SrTbF5 (No. 15)
functional: r2SCAN meta-GGA
volume of the conventional unit cell (28 atoms): 383.0 Å³
volume per atom: 13.68 Å³

Ir7Ge (No. 225)
functional: r2SCAN meta-GGA
unit cell volume (Z = 4): 455.2 Å³

Er2Fe3Sn5 (No. 72)
functional: DFT (PBE)
cell volume (40 atoms): 821.6 Å³

MnCo (No. 221)
functional: DFT (PBE)
unit cell volume: 23.21 Å³
number of formula units Z: 1
volume per atom: 11.60 Å³